Calculated properties

PET-MAD-S 1.6 (machine-learned potential) run on Cu6Sn (R-3m) finished: unit-cell volume (hexagonal axes) = 272.6 Å³, number of formula units Z = 3
r²SCAN+rVV10 run on KCu3O2 (P-3m1) finished: unit-cell volume (6 atoms) = 104.0 Å³
DFT-r2SCAN run on Rb4K2Hg2O (C2/m) finished: unit-cell volume = 826.9 Å³, number of atoms in the cell = 18
Tersoff (force field) run on SiO2 (P6322) finished: unit-cell volume = 198.1 Å³, number of atoms in the cell = 12
DFT-HSE06 run on SnSiS4 (I-4) finished: unit-cell volume = 309.8 Å³, number of atoms in the cell = 12, volume per atom = 25.82 Å³
PET-OMAD-S (machine-learned potential) run on Ta2NbC3 (C2/m) finished: unit-cell volume = 263.4 Å³, number of formula units Z = 4
BEEF-vdW run on Ga3PAs2 (C2/c) finished: unit-cell volume = 467.6 Å³, number of atoms in the cell = 24
DFT-PBEsol run on La2YIn3S6 (C2/m) finished: unit-cell volume = 637.3 Å³, number of atoms in the cell = 24, volume per atom = 26.55 Å³